[r²SCAN+rVV10] BNH glass (atomic ratio B:N:H = 40:29:31, ρ = 2.009 g/cm³) (remark: a learned potential made the glass): vibrational entropy (300 K) = 0.725 k_B per atom, zero-point vibrational energy = 190 meV per atom
[r2SCAN] orthorhombic Co1 Fe1 Mn2 P2 (Pmc2₁): E_above_hull = 12 meV per atom, cohesion energy = 4.35 eV atom⁻¹, DOS(EF) = 0.44 per eV per atom, band-structure Sommerfeld coefficient γ_band = 6.18 mJ/(mol K²), mass density = 6.79 g/cc
[r2SCAN] rhombohedral Ag3 La1 S3 (R-3): CV at 50 K = 78.4 J/(mol K), CV at 100 K = 125.3 J/(mol K), CV at 200 K = 157.5 J/(mol K), CV at 298 K = 166.6 J/(mol K), CV at 600 K = 172.2 J/(mol K), CV at 1000 K = 173.6 J/(mol K)
[PBEsol+DMFT] Pt2CoAl4 (P4/mmm): Sommerfeld constant = 20.839 mJ/(mol K²)
[r2SCAN] monoclinic Ga1 Pd2 Sb1 (P2₁/c): E_above_hull = 33 meV per atom, cohesion energy = 3.91 eV atom⁻¹, DOS(EF) = 0.29 per eV per atom, band-structure Sommerfeld coefficient γ_band = 2.72 mJ/(mol K²), mass density = 9.38 g/cc, spin-orbit-corrected formation energy per atom = -0.504 eV atom⁻¹
[PBEsol+DMFT] tetragonal As1 Ge1 V1 (I4mm), using the NbGeAs cell parameters: Sommerfeld constant = 7.665 mJ/(mol K²)
[PBEsol+DMFT] tetragonal vanadium monoxide (VO) (P4/nmm): Sommerfeld constant = 5.778 mJ/(mol K²)
[r2SCAN] monoclinic B1 S5 Th6 (C2/m): E_above_hull = 0.0 meV per atom, cohesion energy = 6.52 eV atom⁻¹, DOS(EF) = 0.59 per eV per atom, band-structure Sommerfeld coefficient γ_band = 16.7 mJ/(mol K²), mass density = 9.23 g/cc, spin-orbit-corrected formation energy per atom = -1.786 eV atom⁻¹
[PBEsol+DMFT] tetragonal Al3 Co1 Pd2 (P4/mmm), (110) surface plane, 8.2 Å thick film: Sommerfeld constant = 12.912 mJ/(mol K²)
[r²SCAN+rVV10] monoclinic Fe1 Se2 Tl1 (C2/m): S_vib(50 K) = 46.4 J/(mol K), S_vib(100 K) = 89.2 J/(mol K), S_vib(200 K) = 146.8 J/(mol K), S_vib(298 K) = 184.0 J/(mol K), S_vib(600 K) = 252.0 J/(mol K), S_vib(1000 K) = 302.8 J/(mol K)
[PET-OMAD-S (machine-learned potential)] tetragonal Pd1 V1 (P4/mmm): frequency of the lowest Γ-point optical mode (negative values denote imaginary frequencies) = 176.9 cm^-1, isotropically averaged linear thermal expansion coefficient (TEC) at 300 K = 9.438 10⁻⁶/K, thermodynamic Grüneisen parameter γth at 300 K = 2.074, heat capacity at constant pressure (300 K) = 47.32 J/(mol K), S at 298.15 K = 59.70 J/(mol K)
[r2SCAN] cubic Laves phase lanthanum dialuminide: ΔSC = 0.48 meV, superconducting gap spread = 21 %, λL = 67 nm, coherence length ξ = 120 nm, Sommerfeld constant γ including the electron-phonon factor (1 + λ) = 7.0 mJ/(K² mol of formula units), N(EF) for both spins = 0.60 per eV per atom; vs lab value: Sommerfeld coefficient 11.01 mJ/(mol K²) (cubic Laves, specific heat)
[r2SCAN] Zr6OS (R-3): E_above_hull = 56 meV per atom, cohesion energy = 6.17 eV atom⁻¹, DOS(EF) = 0.45 per eV per atom, band-structure Sommerfeld coefficient γ_band = 8.56 mJ/(mol K²), mass density = 6.22 g/cc
[r²SCAN+U+rVV10] Mn3IBr7 (Cm): E_above_hull = 130 meV per atom, DOS(EF) = 0.53 per eV per atom, band-structure Sommerfeld coefficient γ_band = 13.6 mJ/(mol K²), mass density = 4.52 g/cc, spin-orbit-corrected formation energy per atom = -0.911 eV atom⁻¹
[r2SCAN] monoclinic As5 S1 Y6 (C2/m): E_above_hull = 0.0 meV per atom, cohesion energy = 5.43 eV atom⁻¹, DOS(EF) = 0.16 per eV per atom, band-structure Sommerfeld coefficient γ_band = 4.7 mJ/(mol K²), mass density = 5.39 g/cc
[r²SCAN+rVV10] aluminum lanthanum oxynitride glass (Al₀.₆₇La₀.₃₃O₀.₇₈₂N₀.₄₇₉) (remark: a learned potential made the glass): vibrational entropy (300 K) = 2.10 k_B per atom, zero-point vibrational energy = 77.8 meV per atom
[r2SCAN] tetragonal B2 Mn5 Si1 (I4/mcm): isobaric heat capacity at 300 K = 164.8 J/(mol K), heat capacity per unit mass at 300 K = 0.508 kJ/(kg K), electronic contribution to the heat capacity = 3.2 J/(mol K)
[PBEsol+DMFT] rhombohedral Co1 Mo1 (R-3m) (remark: not the ground state): Sommerfeld constant = 9.200 mJ/(mol K²)
[r2SCAN] ScRhIrZn (F-43m): E_above_hull = 47 meV per atom, cohesion energy = 5.26 eV atom⁻¹, DOS(EF) = 0.45 per eV per atom, band-structure Sommerfeld coefficient γ_band = 4.20 mJ/(mol K²), mass density = 11.28 g/cc, spin-orbit-corrected formation energy per atom = -0.728 eV atom⁻¹
[r2SCAN] tetragonal Ca1 Si2 Sr2 (P4/mbm): E_above_hull = 92 meV per atom, cohesion energy = 3.46 eV atom⁻¹, DOS(EF) = 0.67 per eV per atom, band-structure Sommerfeld coefficient γ_band = 7.85 mJ/(mol K²), mass density = 3.01 g/cc
[PBEsol+DMFT] tetragonal Co1 P2 Ru1 Ti1 (I-4m2): Sommerfeld constant = 7.415 mJ/(mol K²)
[r2SCAN] hexagonal Ga4 Sr3 Zn2 (P-6m2): E_above_hull = 17 meV per atom, cohesion energy = 2.66 eV atom⁻¹, DOS(EF) = 0.54 per eV per atom, band-structure Sommerfeld coefficient γ_band = 11.34 mJ/(mol K²), mass density = 4.84 g/cc
[PBEsol+DMFT] trigonal O1 Ti6 (P-31m), under uniaxial strain of +1% in the [11-20] direction: Sommerfeld constant = 13.923 mJ/(mol K²)
[PBEsol+DMFT] tetragonal La3 N6 Ni2 (I4/mmm): Sommerfeld constant = 9.64 mJ/(mol K²)